Computed values

Br7 Mn2 Rb3 in I4/mmm
functional: r2SCAN
unit-cell volume (24 atoms): 790.6 Å³

NbCo2Al in P4/mmm
functional: AM05
unit-cell volume (4 atoms): 49.87 Å³
volume per atom: 12.47 Å³